r2SCAN predicts that Y4CuAl (space group C2/c) has an avg. Bader charge (Y) of 1.13 e, an avg. Bader charge (Cu) of -2.07 e and an avg. Bader charge (Al) of -2.45 e.
r2SCAN gives Y2Sc2O (space group P4/mmm) an avg. Bader charge (Y) of 0.86 e, an avg. Bader charge (Sc) of -0.08 e and an avg. Bader charge (O) of -1.56 e.
r²SCAN+rVV10 predicts that TlAgSr2I6 (space group R3) has an avg. Bader charge (Tl) of 0.56 e, an avg. Bader charge (Ag) of 0.42 e, an avg. Bader charge (Sr) of 1.55 e and an avg. Bader charge (I) of -0.68 e.
r2SCAN gives Sr3Au2P4 (space group C2/m) an avg. Bader charge (Sr) of 1.43 e, an avg. Bader charge (Au) of -0.66 e and an avg. Bader charge (P) of -0.74 e.
r²SCAN+U predicts that RaNiF4 (space group Cmc2_1) has an avg. Bader charge (Ra) of 1.78 e, an avg. Bader charge (Ni) of 1.48 e and an avg. Bader charge (F) of -0.81 e.
r2SCAN gives Sc2Cu3Ga5 (space group Cmc2_1) an avg. Bader charge (Sc) of 1.54 e, an avg. Bader charge (Cu) of -0.69 e and an avg. Bader charge (Ga) of -0.20 e.
r2SCAN gives La3Ag11 (space group Immm) an avg. Bader charge (La) of 1.56 e and an avg. Bader charge (Ag) of -0.43 e.
r2SCAN predicts that Ti3Nb3Si4 (space group Amm2) has an avg. Bader charge (Ti) of 1.18 e, an avg. Bader charge (Nb) of 0.64 e and an avg. Bader charge (Si) of -1.37 e.
r2SCAN predicts that ordered Mg2IrSn0.5Ge0.5 (space group P-6m2) has an avg. Bader charge (Mg) of 1.55 e, an avg. Bader charge (Ir) of -2.94 e, an avg. Bader charge (Sn) of -0.02 e and an avg. Bader charge (Ge) of -0.31 e.
r2SCAN predicts that MgTiPd6 (space group P4/mmm) has an avg. Bader charge (Mg) of 1.61 e, an avg. Bader charge (Ti) of 1.60 e and an avg. Bader charge (Pd) of -0.53 e.
r2SCAN predicts that ordered Hf0.5Ti0.5O2 (space group P2/c) has an avg. Bader charge (Hf) of 2.76 e, an avg. Bader charge (Ti) of 2.34 e and an avg. Bader charge (O) of -1.28 e.
r2SCAN predicts that ordered Mg2In2.5Al0.5 (space group P4/mmm) has an avg. Bader charge (Mg) of 1.42 e, an avg. Bader charge (In) of -1.18 e and an avg. Bader charge (Al) of 0.22 e.
r2SCAN predicts that Ba2CaWN4 (space group Pbca) has an avg. Bader charge (Ba) of 1.43 e, an avg. Bader charge (Ca) of 1.50 e, an avg. Bader charge (W) of 2.26 e and an avg. Bader charge (N) of -1.65 e.
r2SCAN predicts that Ni2PdB (space group Cmcm) has an avg. Bader charge (Ni) of 0.13 e, an avg. Bader charge (Pd) of -0.17 e and an avg. Bader charge (B) of -0.09 e.
r²SCAN+rVV10 gives C10H17Br2N3 (space group P2_1) an avg. Bader charge (C) of 0.24 e, an avg. Bader charge (H) of 0.17 e, an avg. Bader charge (N) of -1.25 e and an avg. Bader charge (Br) of -0.75 e.
r2SCAN predicts that Rh2InGa2 (space group P4/mbm) has an avg. Bader charge (Rh) of -0.76 e, an avg. Bader charge (In) of 0.54 e and an avg. Bader charge (Ga) of 0.50 e.
r2SCAN predicts that KSr2AtO6 (space group R-3) has an avg. Bader charge (K) of 0.84 e, an avg. Bader charge (Sr) of 1.65 e, an avg. Bader charge (At) of 3.31 e and an avg. Bader charge (O) of -1.24 e.
r²SCAN+U+rVV10 predicts that KCdMnCl6 (space group C2/c) has an avg. Bader charge (K) of 0.88 e, an avg. Bader charge (Cd) of 1.23 e, an avg. Bader charge (Mn) of 1.62 e and an avg. Bader charge (Cl) of -0.62 e.
r²SCAN+rVV10 gives C24H38N6O4P2PdS4 (space group P-1) an avg. Bader charge (N) of -1.45 e, an avg. Bader charge (H) of 0.06 e, an avg. Bader charge (Pd) of 0.38 e, an avg. Bader charge (C) of 0.28 e, an avg. Bader charge (P) of 3.28 e and an avg. Bader charge (O) of -1.37 e.